We ran DFT-r2SCAN on TlBa2InO5 (Ima2) and found that its m*_DOS (electrons) is 0.29 m0, its NC (300 K) is 3.8e+18 per cm³, its CB1–CB2 separation is 1.66 eV, its hole effective mass mp* is 0.73 m0, its valence-band density-of-states effective mass is 1.8 m0 and its Nv at room temperature is 6e+19 per cm³.
We ran DFT-HSE06 on Ba2GaNbO6 (P4/mmm) ([100] axis strained uniaxially by -0.8%) (remark: without LO-TO splitting) and found that its maximum zone-center phonon frequency (no LO-TO splitting) is 703 1/cm.
We ran r²SCAN+rVV10 on NiIn2Se4 (P1) and found that its average Bader volume per Ni atom is 14.4 Å³, its average Bader volume per In atom is 20.7 Å³ and its average Bader volume per Se atom is 31.6 Å³.
When OsCl4F2 (P-1) is calculated with r²SCAN+rVV10, the Os 5d PDOS at EF (states/eV/Os atom) is 0.84, the Cl 3p PDOS at EF (states/eV/Cl atom) is 0.34 and the F 2p PDOS at EF (states/eV/F atom) is 0.13.
We ran r²SCAN+U on Li4Ni3Ti5O16 (P2/m) and found that its ρ is 4.03 g/cm^3 and its energy above the convex hull of competing phases is 32 meV atom⁻¹.
We ran r²SCAN+rVV10 on a-Ta0.36Bi0.14Te0.5O2.11 (remark: a learned potential made the glass; this method failed its lab check; its conductivities tend to be low) and found that its Allen–Feldman κ at 100 K is 0.306 W m-1 K-1, its Allen–Feldman κ at 150 K is 0.405 W m-1 K-1, its Allen–Feldman κ at 200 K is 0.476 W m-1 K-1, its Allen–Feldman κ at 250 K is 0.528 W m-1 K-1, its Allen–Feldman κ at 400 K is 0.614 W m-1 K-1 and its Allen–Feldman κ at 500 K is 0.641 W m-1 K-1.
When Sc2GaTiO5 (P63/mmc) is calculated with r²SCAN+U, the ρ is 4.35 g/cm^3, the energy above the convex hull of competing phases is 369 meV atom⁻¹ and the density of states at the Fermi energy is 0.17 per eV per atom.
When S 2p core electrons in wurtz-stannite Ag2CdGeS4 (reference: 2H-TaS2, in space group 194) is calculated with DFT-r2SCAN, the core-electron binding energy (CEBE) measured from the VB top is 161.49 eV, the core-level binding energy shift is 0.68 eV, the initial-state contribution to the core-level shift is 0.17 eV and the final-state screening contribution to the chemical shift is 0.51 eV.
When the Sr2Ta2O7(010) (Cmcm)/CaZrO3(001) (Pnma) interface is calculated with r²SCAN+rVV10 with HSE06 band edges, the valence band discontinuity ΔEv (positive if higher in Sr2Ta2O7) is -0.526 eV and the conduction band discontinuity ΔEc (positive if higher in Sr2Ta2O7) is -1.80 eV.
We ran r²SCAN+rVV10 on ScPt(110) (Pm-3m) grown on Dy2O3(110) (Ia-3) and found that its minimum atom–atom distance between film and substrate is 1.97 Å and its potential step due to the interface dipole is 1.90 eV.
When ordered Sr1.75Ca0.25MnSbO6 (I-4) is calculated with DFT-HSE06, the formation enthalpy is -2.28 eV atom⁻¹.
We ran DFT-r2SCAN on SrMgIn11 (C2/m) and found that its imaginary part of the dielectric constant due to interband transitions at 0.5 eV is 170, its imaginary part of the dielectric constant due to interband transitions at 0.75 eV is 118, its imaginary part of the dielectric constant due to interband transitions at 1 eV is 96, its imaginary part of the dielectric constant due to interband transitions at 1.25 eV is 60, its imaginary part of the dielectric constant due to interband transitions at 1.5 eV is 40 and its imaginary part of the dielectric constant due to interband transitions at 2 eV is 23.
When Mg4AuSn (R-3m) is calculated with DFT-r2SCAN, the ħω_p (intraband, unscreened) is 5.13 eV, the lowest unscreened intraband plasma energy over electric-field directions is 5.03 eV, the energy of the lowest plasmon mode is 10.75 eV, the −Re(ε)/Im(ε) at a wavelength of 633 nm is 0.52, the αs (opaque sample) is 38 % and the luminous transmittance of a 10 nm thick film is 52 %.
We ran r²SCAN+rVV10 on Sr2CuZn (R3m) and found that its elastic shear modulus is 9.7 GPa, its elastic modulus is 25.5 GPa, its Poisson's coefficient ν is 0.31, its ρ is 3.93 g/cm^3, its incompressibility K is 21.3 GPa and its universal anisotropy index (5G_V/GR + KV/KR − 6) is 1.4.
When Y3Si4 (Cmcm) is calculated with DFT-r2SCAN, the Y 4d PDOS at EF (states/eV/Y atom) is 0.40 and the Si 3p PDOS at EF (states/eV/Si atom) is 0.15.
We ran r²SCAN+rVV10 on GeNb2Te4 (P21/c) and found that its electric field gradient Vzz at Ge is -20.4 ×10²¹ V/m², its Ge quadrupolar asymmetry parameter ηQ is 0.61, its modulus of the germanium nuclear quadrupole coupling e²Qq/h is 96.8 MHz and its highest zero-field quadrupole resonance frequency of the Ge nuclei is 15.6 MHz.
When the GaN/Al0.9Sc0.1O1.5 interface is calculated with r²SCAN with hybrid band edges (remark: a learned potential made the glass; this method failed a lab check: barrier for electrons), the conduction band discontinuity ΔEc (positive if higher in Al0.9Sc0.1O1.5) is 2.42 eV.
We ran r²SCAN with HSE06 band edges on a substitutional As impurity at the S site (As_S) in KTaS5 (P21/c) (4e site (0.45, 0.08, 0.05)) and found that its ε(+/0) − Ev is 0.63 eV, its Ec − ε(+/0) is 1.79 eV, its ε(0/−) − Ev is 1.17 eV and its Ec − ε(0/−) is 1.25 eV.
We ran DFT-r2SCAN on Ba3Pd4Zn2 (C2/m) and found that its Bader partial charge averaged over Ba sites is 1.22 e, its Bader partial charge averaged over Pd sites is -0.91 e and its Bader partial charge averaged over Zn sites is -0.01 e.
We ran PET-OMat-S (machine-learned potential) on VP4 (C2/c) (-0.8% biaxial strain in the (100) plane) and found that its lowest optical phonon frequency at Γ (imaginary shown as negative) is 94.15 1/cm.
We ran DFT-PBEsol on Ag2BiCuSe4 (I-4) (wavelength: 633, thickness: 10) and found that its lowest principal plasma energy is 2.35 eV, its second-highest principal plasma energy divided by the highest is 1, its reflectance R at λ = 633 nm is 26 %, its −Re(ε)/Im(ε) at a wavelength of 633 nm is 0.00, its L* is 63 and its color coordinate a* is -8.
We ran DD-RSH-CAM on interstitial H (H_i) in MgHg2S3 (Cmc21) and found that its ε(+/0) − Ev is 2.19 eV and its Ec − ε(+/0) is 0.01 eV.
We ran DFT-r2SCAN on Ti3MoGa2C2 (P3m1) and found that its reflectance at 450 nm is 50 %, its reflectance at 550 nm is 51 %, its reflectance at 633 nm is 49 % and its reflectance at 650 nm is 50 %.
When WMnAl (I4mm) is calculated with DFT-r2SCAN, the elastic constant C11 is 336 GPa, the elastic constant C12 is 72.3 GPa, the elastic constant C13 is 128 GPa, the elastic constant C33 is 278 GPa, the elastic constant C44 is 133 GPa and the elastic constant C66 is 151 GPa.